DFT results

Task: estimate the optB88-vdW result for Ge2PbSi5 (Pmm2, #25).
Answer: unit-cell volume 192.9 Å³ and number of formula units Z 1

Q: What does DFT-r2SCAN give for Fe13Si2 (P-1)?
A: The unit-cell volume is 172.9 Å³ and the number of atoms in the cell is 15.

Q: What does DFT-r2SCAN give for TaRh6In5 (Cmmm)?
A: The unit-cell volume is 393.4 Å³ and the number of formula units Z is 2.

Q: What does r2SCAN+rVV10 give for clinopyroxene O3SiZn (C2/c, #15)?
A: The unit-cell volume is 435.2 Å³, the number of atoms in the cell is 40 and the volume per atom is 10.88 Å³.

Q: What does GAM give for La8AsP2NS3 (C2/m)?
A: The unit-cell volume (Z = 2) is 857.1 Å³ and the volume per atom is 28.57 Å³.

Q: What does DFT-PBEsol give for HfIrGe (Pnma)?
A: The unit-cell volume (Z = 4) is 194.4 Å³ and the volume per atom is 16.20 Å³.

Task: estimate the DFT-r2SCAN result for HfN4Nb3 (P-6m2, #187).
Answer: unit-cell volume 86.96 Å³, number of formula units Z 1 and volume per atom 10.87 Å³

Q: What does DFT-r2SCAN give for Ba3Ir2O7 (I4/mmm, #139)?
A: The unit-cell volume is 346.1 Å³ and the number of atoms in the cell is 24.

Q: What does PET-OMat-S (machine-learned potential) give for Mg8SeTe7 (Fmm2, #42)?
A: The unit-cell volume is 2143 Å³, the number of atoms in the cell is 64 and the volume per atom is 33.49 Å³.

Task: estimate the r2SCAN0 result for KLu3F10 (Fm-3m).
Answer: unit-cell volume 1447 Å³ and number of atoms in the cell 112

Task: estimate the DFT-PBEsol result for HgS2Zn (R3m, #160).
Answer: unit-cell volume (hexagonal axes) 266.5 Å³ and number of formula units Z 3

Q: What does BLYP give for F3Li2Rb (Immm, #71)?
A: The unit-cell volume is 158.0 Å³, the number of atoms in the cell is 12 and the volume per atom is 13.16 Å³.

Task: estimate the DFT-PBE result for wurtzite InSb.
Answer: unit-cell volume (4 atoms) 146.1 Å³

Task: estimate the PET-OMAD-S (machine-learned potential) result for B2 ScCu (Pm-3m).
Answer: unit-cell volume (Z = 1) 33.06 Å³ and volume per atom 16.53 Å³

Task: estimate the DFT-r2SCAN result for Co5Ga4In (P4/mmm, #123).
Answer: unit-cell volume 123.2 Å³ and number of atoms in the cell 10

Q: What does DFT-PBE give for Ba3O5Si (I4/mcm, #140)?
A: The unit-cell volume is 632.3 Å³, the number of formula units Z is 4 and the volume per atom is 17.56 Å³.